TcTeS (No. 216) by r2SCAN → plasma frequency 0.38 eV, rms Fermi velocity 2.25 ×10⁵ m/s, resistivity times mean free path 791 ×10⁻¹⁶ Ω m²
MgPd3B (No. 8) by r2SCAN → plasma frequency 3.71 eV, rms Fermi velocity 5.83 ×10⁵ m/s, resistivity times mean free path 23.0 ×10⁻¹⁶ Ω m², lowest plasma frequency 3.09 eV, highest plasma frequency 4.31 eV, resistivity times mean free path along best axis 18.8 ×10⁻¹⁶ Ω m²
SrAu4Al4 (No. 87) by r2SCAN → plasma frequency 3.28 eV, rms Fermi velocity 6.55 ×10⁵ m/s, resistivity times mean free path 32.4 ×10⁻¹⁶ Ω m², lowest plasma frequency 3.16 eV, highest plasma frequency 3.50 eV, resistivity times mean free path along best axis 30.4 ×10⁻¹⁶ Ω m²
Ag5Au6Ga (Immm) by r2SCAN → plasma frequency 7.47 eV, rms Fermi velocity 11.6 ×10⁵ m/s, resistivity times mean free path 10.5 ×10⁻¹⁶ Ω m², lowest plasma frequency 7.13 eV, highest plasma frequency 7.65 eV, resistivity times mean free path along best axis 9.86 ×10⁻¹⁶ Ω m²
V5Si (No. 65) by r2SCAN → plasma frequency 3.17 eV, rms Fermi velocity 2.56 ×10⁵ m/s, resistivity times mean free path 13.8 ×10⁻¹⁶ Ω m², lowest plasma frequency 2.70 eV, highest plasma frequency 3.88 eV, resistivity times mean free path along best axis 9.02 ×10⁻¹⁶ Ω m²
ZrGeSi (Cmcm) by r2SCAN → plasma frequency 3.30 eV, rms Fermi velocity 6.12 ×10⁵ m/s, resistivity times mean free path 29.8 ×10⁻¹⁶ Ω m², lowest plasma frequency 2.05 eV, highest plasma frequency 3.91 eV, resistivity times mean free path along best axis 22.7 ×10⁻¹⁶ Ω m²
EuFeOSe (P4/nmm) by r2SCAN → plasma frequency 1.17 eV, rms Fermi velocity 1.07 ×10⁵ m/s, resistivity times mean free path 46.2 ×10⁻¹⁶ Ω m², lowest plasma frequency 0.55 eV, highest plasma frequency 1.38 eV, resistivity times mean free path along best axis 35.5 ×10⁻¹⁶ Ω m²
Mg8IrSn2 (Immm) by r2SCAN → plasma frequency 3.82 eV, rms Fermi velocity 6.48 ×10⁵ m/s, resistivity times mean free path 23.5 ×10⁻¹⁶ Ω m², lowest plasma frequency 3.49 eV, highest plasma frequency 4.22 eV, resistivity times mean free path along best axis 20.2 ×10⁻¹⁶ Ω m²
Sr2RhIrSi2 (No. 115) by r²SCAN+rVV10 → plasma frequency 3.50 eV, rms Fermi velocity 5.17 ×10⁵ m/s, resistivity times mean free path 21.0 ×10⁻¹⁶ Ω m², lowest plasma frequency 3.19 eV, highest plasma frequency 4.05 eV, resistivity times mean free path along best axis 16.4 ×10⁻¹⁶ Ω m²
Ni9IrGa2 (No. 123) by r2SCAN → plasma frequency 4.15 eV, rms Fermi velocity 2.80 ×10⁵ m/s, resistivity times mean free path 10.7 ×10⁻¹⁶ Ω m², lowest plasma frequency 3.97 eV, highest plasma frequency 4.24 eV, resistivity times mean free path along best axis 9.85 ×10⁻¹⁶ Ω m²
V5FeSi2 (No. 115) by r2SCAN → plasma frequency 2.49 eV, rms Fermi velocity 2.39 ×10⁵ m/s, resistivity times mean free path 20.5 ×10⁻¹⁶ Ω m², lowest plasma frequency 2.01 eV, highest plasma frequency 2.70 eV, resistivity times mean free path along best axis 17.9 ×10⁻¹⁶ Ω m²
Ni3CuBe2 (No. 123) by r2SCAN → plasma frequency 5.56 eV, rms Fermi velocity 5.86 ×10⁵ m/s, resistivity times mean free path 10.3 ×10⁻¹⁶ Ω m², lowest plasma frequency 5.55 eV, highest plasma frequency 5.57 eV, resistivity times mean free path along best axis 9.09 ×10⁻¹⁶ Ω m²
HoMn2Ge2 (No. 139) by r2SCAN → plasma frequency 1.77 eV, rms Fermi velocity 1.96 ×10⁵ m/s, resistivity times mean free path 35.7 ×10⁻¹⁶ Ω m², lowest plasma frequency 1.61 eV, highest plasma frequency 2.04 eV, resistivity times mean free path along best axis 33.1 ×10⁻¹⁶ Ω m²
ZrVNi (No. 74) by r2SCAN → plasma frequency 2.90 eV, rms Fermi velocity 2.02 ×10⁵ m/s, resistivity times mean free path 12.8 ×10⁻¹⁶ Ω m², lowest plasma frequency 2.62 eV, highest plasma frequency 3.30 eV, resistivity times mean free path along best axis 10.6 ×10⁻¹⁶ Ω m²
MgPdPt4As (P4/mmm) by r2SCAN → plasma frequency 4.53 eV, rms Fermi velocity 6.32 ×10⁵ m/s, resistivity times mean free path 16.7 ×10⁻¹⁶ Ω m², lowest plasma frequency 4.34 eV, highest plasma frequency 4.62 eV, resistivity times mean free path along best axis 16.1 ×10⁻¹⁶ Ω m²
Mg4Au5Ga (No. 123) by r2SCAN → plasma frequency 7.41 eV, rms Fermi velocity 11.5 ×10⁵ m/s, resistivity times mean free path 10.8 ×10⁻¹⁶ Ω m², lowest plasma frequency 6.97 eV, highest plasma frequency 7.62 eV, resistivity times mean free path along best axis 10.3 ×10⁻¹⁶ Ω m²